Computed values

Crystal & Space group & System & Method & Result \\
\hline
tetragonal Ag$_{2}$HgSbTe$_{4}$ & I$\bar{4}$2m & - & PBEsol & stiffness matrix element C33 48.61 GPa; stiffness matrix element C44 12.39 GPa; Voigt-Reuss-Hill Poisson ratio ν$_{VRH}$ 0.411; longitudinal sound speed in the polycrystalline material 2.913 km/s; transverse wave speed c$_{T}$ in a polycrystalline solid 1.131 km/s; Debye temperature Θ$_{D}$ from the average sound velocity 118.4 K \\
tetragonal Y-Pd-Au compound YPd$_{4}$Au$_{8}$ & I4/mmm & - & r²SCAN & first-neighbor distance r(Pd–Au) 2.70 Å; first-neighbor distance r(Y–Au) 3.04 Å \\
orthorhombic Am$_{2}$SnS$_{5}$ (americium tin sulfide) & Pbam & - & r²SCAN & Am spin moment magnitude (with SOC) 5.75 μB; net spin magnetic moment including spin–orbit interaction 11.69 μB per formula unit \\
tetragonal Ti-Mo-Ni compound Ti$_{3}$MoNi$_{2}$ & P4/mmm & neutral vacancy on the Ti sublattice (next to 4 Mo, 4 Ni and 6 Ti), supercell of 24 atoms & PBEsol & DOS near E$_{F}$ (about ±0.4 eV) 1.082 states/eV per atom \\
YGa(BO3)2 & R-3 & - & r²SCAN & ΔH$_{f}$ -2.85 eV atom⁻¹ \\
tetragonal Rb$_{2}$HfMoN$_{4}$ (rubidium hafnium molybdenum nitride) & I$\bar{4}$ & - & HSE06 & calculated band gap E$_{g}$ 2.92 eV \\
layered LiVO$_{2}$ & - & - & revPBE & longitudinal sound velocity 7.24 km/s; transverse acoustic velocity 4.20 km/s; characteristic Debye temperature Θ 657 K \\
rhombohedral AgZnF$_{3}$ (silver zinc fluoride) & R$\bar{3}$c & - & r²SCAN & electron occupation of the 4d subshell per silver atom 10; DOS-weighted average of E − E$_{VBM}$ over occupied Ag 4d states -0.39 eV; electron occupation of the 3d subshell per zinc atom 10; DOS-weighted average of E − E$_{VBM}$ over occupied Zn 3d states -3.75 eV; electron occupation of the 2p subshell per fluorine atom 5.8; DOS-weighted average of E − E$_{VBM}$ over occupied F 2p states -3.60 eV \\